DFT results

At the PET-MAD-S 1.6 (machine-learned potential) level, AgAu$_{2}$Sn$_{4}$ (space group R$\bar{3}$m) shows a unit cell volume (hexagonal axes) of 506.4 Å³, a number of formula units Z of 3 and a volume per atom of 24.12 Å³.

At the SevenNet-0 (machine-learned potential) level, In3Ga2As2Sb3 (space group R3m) shows a unit-cell volume (hexagonal axes) of 934.0 Å³ and a number of formula units Z of 3.

At the PBEsol level, K2HfH6 (space group P-62m) shows a cell volume V (Z = 1) of 110.2 Å³.

According to r2SCAN, KPt$_{2}$Se$_{3}$ (space group P$\bar{3}$m1) has a conventional cell volume (Z = 2) of 313.8 Å³.